First-principles data

## Nb₄W₃ (Cm)
r²SCAN results
cell volume (Z = 2): 237.6 Å³

## Ti(SCN)2Cl2 (P-1)
r2SCAN+rVV10 results
cell volume (Z = 1): 178.2 Å³

## RbK₂InCl₄ (P2/m)
r2SCAN+rVV10 results
cell volume (8 atoms): 254.3 Å³
volume per atom: 31.79 Å³

## AlGa2BP4 (P-42m)
SCAN results
cell volume (8 atoms): 144.2 Å³

## orthorhombic Al₂W₃O₁₂
HSEsol results
cell volume: 1037 Å³
number of atoms in the cell: 68

## Ag₂CdSiTe₄ (I-42m)
PET-OMAD-S+D3(BJ) (machine-learned potential) results
cell volume: 472.6 Å³
number of formula units Z: 2

## Pr₉Ga₄ (I4/m)
r²SCAN results
cell volume: 779.0 Å³
number of formula units Z: 2
volume per atom: 29.96 Å³

## Sb2Te3 (P21/m)
rev-vdW-DF2 results
cell volume (10 atoms): 343.8 Å³

## LaAuZn₄Si₂ (P4/mmm)
r²SCAN results
cell volume: 146.1 Å³
number of formula units Z: 1

## Ta2GeSi3 (Amm2)
BLYP results
cell volume: 192.5 Å³
number of formula units Z: 2

## Mg₂Pb₃S₃Se₂ (R-3m)
HISS results
cell volume (hexagonal axes): 716.2 Å³
number of formula units Z: 3

## MgIn₂SnSb₄ (P-42m)
r2SCAN+rVV10 results
cell volume (8 atoms): 275.9 Å³